* KMg3In5Te12 [P1]: r²SCAN+rVV10 volume of the unit cell (Z = 1) 765.9 Å³
* Y2Ge [P-62m]: r²SCAN+rVV10 unit cell volume 230.1 Å³, number of formula units Z 3
* tetragonal LiThRhGe$_2$ [I$\bar{4}$m2, #119]: DFT (r2SCAN) unit cell volume 182.6 Å³, number of atoms in the cell 10
* tetragonal La$_2$MoSbSe$_2$ [P$\bar{4}$m2, #115]: DFT (PBE) unit cell volume 159.3 Å³, number of formula units Z 1
* orthorhombic TiSi [Cmmm, #65]: DFT (LDA) unit cell volume (4 atoms) 54.98 Å³, volume per atom 13.74 Å³
* orthorhombic Hg$_3$SSe$_2$ [Imm2, #44]: DFT (LDA) unit cell volume 323.6 Å³, number of atoms in the cell 12, volume per atom 26.97 Å³
* orthorhombic NbPS [Immm, #71]: DFT (PBEsol) cell volume (Z = 4) 189.5 Å³, volume per atom 15.79 Å³
* orthorhombic Cu$_2$Al$_3$ [Immm, #71]: EAM (force field) (remark: doubtful: it relaxed to a cell whose proportions differ from the given one's by over 8%) unit cell volume (Z = 2) 150.0 Å³, volume per atom 15.00 Å³
* Sc2TaMn [Imm2]: DFT (PBEsol) cell volume V 143.1 Å³, number of formula units Z 2
* tetragonal KFe$_2$As$_2$ [I4/mmm, #139]: MACE-MPA-0 (machine-learned potential) cell volume 199.6 Å³, number of atoms in the cell 10
* rhombohedral SnBiSbTe$_4$ [R3m, #160]: r²SCAN+rVV10 unit-cell volume (hexagonal axes) 679.9 Å³, number of atoms in the cell 21
* orthorhombic RbCuZnSe$_2$ [Cmme, #67]: DFT (r2SCAN) unit cell volume (20 atoms) 519.7 Å³
* Nb5Se2S2 [C2/m]: PET-OMat-S (machine-learned potential) unit cell volume (18 atoms) 329.5 Å³
* orthorhombic WRu$_2$Ir [Ama2, #40]: DFT (PBEsol) cell volume 223.8 Å³, number of atoms in the cell 16
* Pb2SnTiO6 [Fm-3m]: MACE-MPA-0 (machine-learned potential) unit cell volume 530.6 Å³, number of formula units Z 4
* monoclinic MnFe$_4$Pt$_2$Pd$_3$ [Pm, #6]: PET-OMat-S (machine-learned potential) cell volume V (Z = 1) 141.0 Å³